First-principles data

2H-MoS2 (P63/mmc), Pt on Mo's site by HSE06 hybrid DFT -> luminescence band width at 300 K for capture of an electron by the defect with charge 0 0.21 eV
Sr2Ge2Se5 (P21/c), Sb on Se's site, site 4e at 0.1 0.09 0.94 by r2SCAN+rVV10 with HSE06 band edges -> 300 K emission peak width (FWHM) for capture of a VBM hole by the -1 charge state 0.29 eV